{"formula": "ThFeAsN", "sg": "No. 129", "case": "at a temperature of 300 K", "xc": "r2SCAN", "3rd-order/2nd-order force ratio in percent for thermal displacements with classical statistics": 15, "4ph percentage of the scattering rate of heat-carrying modes": 14, "tunnelling contribution as a percentage of thermal conductivity": 0.00}
{"formula": "Ag2MgGeO4", "sg": "I-4", "xc": "r2SCAN", "remark": "signs depend on the cell's orientation", "d14 (SHG) [pm/V]": -28.2, "d31 (SHG) [pm/V]": 0.77}
{"formula": "YCu2Al5", "sg": "No. 71", "xc": "r2SCAN", "Im ε_inter at ħω = 0.5 eV": 40, "Im ε_inter at ħω = 0.75 eV": 36, "Im ε_inter at ħω = 1 eV": 39, "Im ε_inter at ħω = 1.25 eV": 38, "Im ε_inter at ħω = 1.5 eV": 34, "Im ε_inter at ħω = 2 eV": 34}
{"formula": "Y5Ru2Sb", "sg": "No. 140", "xc": "r2SCAN", "Vzz(Ru) [×10²¹ V/m²]": -6.40, "EFG asymmetry (Ru)": 0.62, "abs(CQ) for Ru [MHz]": 71.2, "highest-frequency Ru NQR line [MHz]": 20.0, "Vzz(Sb) [×10²¹ V/m²]": -0.25, "EFG asymmetry (Sb)": 0.00}
{"formula": "Sn2SiS4", "sg": "No. 8", "xc": "r2SCAN+rVV10 shifted to the HSE06 gap", "n(589 nm, E ⊥ ab)": 3.09, "index of refraction for a-polarized light (589 nm)": 3.32, "nb(589 nm)": 3.51}
{"formula": "DyAuIn", "sg": "No. 189", "xc": "r2SCAN", "(1/ρ)(dρ/dT) at 300 K [% per K]": 0.34, "volume resistivity at 77 K [micro-ohm cm]": 8.8, "300 K resistivity of a 8 nm line along the most conductive of the three axes [micro-ohm cm]": 22, "current-weighted carrier mean free path ℓ (300 K) [nm]": 7.2, "Drude momentum relaxation time at 300 K [fs]": 11, "carrier thermal conductivity at 300 K according to the Wiedemann–Franz law [W/(m·K)]": 18}
{"formula": "Cr4Si2O7Cl2", "sg": "No. 7", "xc": "r2SCAN+U", "average volume per atom [A^3/atom]": 14}
{"formula": "ZnGa2TeSe3", "sg": "No. 1", "xc": "r2SCAN+rVV10", "C44 [GPa]": 37.5, "C55 [GPa]": 37.4, "C66 [GPa]": 36.5, "C14 [GPa]": 0.9, "C15 [GPa]": -4.2, "C16 [GPa]": 3.5}
{"formula": "β-Ga2O3(100)/diyttrium carbide interface", "xc": "r2SCAN", "interface energy per unit area [J/m²]": -5.72}
{"formula": "SrCa2O3", "sg": "No. 164", "xc": "HSE06", "average volume per atom [A^3/atom]": 15}
{"formula": "Ba4ZnIn3", "sg": "No. 123", "xc": "r2SCAN", "average Bader charge of Ba [e]": 1.10, "average Bader charge of Zn [e]": -1.03, "average Bader charge of In [e]": -1.13}
{"formula": "Sc5Pd3", "sg": "No. 193", "xc": "r2SCAN", "average volume per atom [A^3/atom]": 20}
{"formula": "HfBi4", "sg": "P4/mcc", "xc": "r2SCAN+rVV10", "bulk resistivity times mean free path along the axis where the product is largest [×10⁻¹⁶ Ω m²]": 21.6}
{"formula": "ErNi2B2C", "sg": "No. 139", "xc": "r2SCAN", "bulk modulus K [GPa]": 201}
{"formula": "CaYCuSe2S", "sg": "Cmcm", "xc": "HSE06 with spin–orbit coupling", "900 K thermoelectric power (TEP) without doping [μV K⁻¹]": -298}
{"formula": "K3AcSb2O6", "sg": "No. 164", "xc": "r2SCAN", "average Bader charge of K [e]": 0.85, "average Bader charge of Ac [e]": 2.31, "average Bader charge of Sb [e]": 1.72, "average Bader charge of O [e]": -1.38}
{"formula": "In4Al2AsPSb4", "sg": "C2", "xc": "SevenNet-0+D3(BJ) (machine-learned potential)", "polycrystalline longitudinal elastic wave velocity vl [km s⁻¹]": 3.656, "shear sound speed (polycrystalline) [km s⁻¹]": 1.659, "Debye temperature (elastic) [K]": 179.3}
{"formula": "Ag3(SeO4)F", "sg": "No. 215", "xc": "r2SCAN with spin–orbit coupling", "remark": "The undoped crystal's own electrons and holes change the coefficient by 10 μV/K or more up to 10¹⁸ per cm³ at 600 K and up to 10²⁰ at 900 K, and the second set's often at heavier doping and lower temperature too. Those values, of which some even have their sign reversed, hang on the gap, and on giving electrons and holes the same relaxation time. r2SCAN usually makes a gap too narrow. HSE06 gives these bands a gap of 1.97 eV", "undoped Seebeck coefficient at 600 K in the density-of-states scattering model [μV K⁻¹]": -520, "undoped Seebeck coefficient at 900 K in the density-of-states scattering model [μV K⁻¹]": -335}
{"formula": "I4/mcm ditantalum boride (101)/Pnma thallium fluoroberyllate (001)", "xc": "r2SCAN+rVV10", "remark": "this method failed a lab check: work of separation", "work of separation [J/m²]": 1.58}
{"formula": "IrOsSbTeS2", "sg": "P21", "xc": "HSE06", "calculated bandgap energy [eV]": 1.2}
{"formula": "Ti2CoNi", "sg": "No. 123", "xc": "r2SCAN", "largest spin magnetic moment in an atom-centered sphere [μ_B]": 1.47}
{"formula": "CdZnGe2P4", "sg": "I-4", "case": "Zn vacancy, in the growth that favours it most", "xc": "r2SCAN with HSE06 band edges", "remark": "further charges may be stable", "E_form (EF at midgap) [eV]": 1.32}
{"formula": "Ba5In5Si", "sg": "No. 187", "xc": "r2SCAN", "Si 3p orbital occupancy per atom": 4.0, "normalized first moment of the occupied Si 3p projected density of states about EF [eV]": -0.71}
{"formula": "amorphous Sc2Si2O7 on GaN", "xc": "dielectric-dependent PBE0", "remark": "a learned potential made the glass", "calculated insulator bandgap Eg [eV]": 7.46}